First-principles data

[r2SCANh] cesium palladium hydride Cs2PdH6 in Fm-3m: net moment = 0.00 μB per formula unit
[DFT-r2SCAN] lithium gallium niobium nitride LiGaNbN3 in P21: net moment = 0.00 μB per formula unit